Task: estimate the VASP (mBJ) result for Ga₂AsP (thickness 1 um, dopant conc. 1E+15 cm-3).
Answer: V_(BR) 47.0 V, v_drift of electrons at breakdown 0.571 10⁷ cm/s and electric field F at αh = 10⁴ cm⁻¹ 0.467 MV/cm

Task: estimate the VASP (PBE) result for a 20-µm-thick 2H-AlGa₃N₄ drift layer doped to 2.4 × 10¹⁶ cm⁻³.
Answer: V_(BR) 889 V, peak breakdown field 2.94 MV/cm, tunneling current density at breakdown (log10) -2.06 A/cm² and hole impact ionization threshold energy 3.58 eV

Q: What does Quantum ESPRESSO (PBE) give for 20 µm of 4H-AlN, doped to 4e15 cm⁻³?
A: The V_(BR) is 6850 V, the tunneling current density at breakdown (log10) is -7.83 A/cm², the field at which the electron impact ionization coefficient reaches 10⁴ cm⁻¹ is 5.17 MV/cm and the hole impact ionization threshold energy is 4.66 eV.

Task: estimate the PBE bands corrected to HSE06 with PBE electron-phonon scattering, in energy-diffusion and device equations result for a cubic (3C) Al₂GaInN₄ film 10 microns thick with a dopant density of 1 x 10^16 cm^-3.
Answer: V_(BR) 1660 V